First-principles data

Task: estimate the HSEsol result for MnFe4Ni3 (Pmm2) (remark: doubtful: the cell isn't fully relaxed).
Answer: density of states within about 0.2 eV of the Fermi energy 0.260 states/eV per atom, spin polarization around the Fermi energy -4.31 % and maximum site-projected spin moment 3.861 Bohr magnetons

Task: estimate the r2SCAN+SOC result for Sc3CoNi2 (Cmmm).
Answer: Co orbital moment for magnetization along the b axis 0.043 Bohr magnetons and orbital moment μ_L of Co for spins parallel to the a axis 0.043 Bohr magnetons

Q: What does r2SCAN give for Cs2Ba2TiNb2O10 (Amm2)?
A: The D_calc is 5.83 g/cm^3, the energy relative to the most stable decomposition products is -1 meV atom⁻¹ and the E_coh is 6.03 eV per atom.

Task: estimate the r2SCAN result for Na2AuH5 (I4mm).
Answer: calculated direct band gap with SOC 2.16 eV

Q: What does HSE06 give for ErAuCu4 (F-43m) (under biaxial strain of -2.4% in the (001) plane)?
A: The calculated band gap is 0.00 eV.

Q: What does r2SCAN give for Sc5CN4 (I4/m)?
A: The bulk elastic modulus is 201 GPa.

Q: What does HSE06 give for ScMgPdAl (F-43m)?
A: The calculated band gap is 0.00 eV.

Q: What does HSE06 give for a S_Cl center in TaI2Cl2 (Immm)?
A: The (1+/0) donor level above the valence band is 0.41 eV, the (1+/0) donor level below the conduction band is 1.59 eV, the (0/1-) acceptor level above the valence band is 1.17 eV and the (0/1-) acceptor level below the conduction band is 0.83 eV.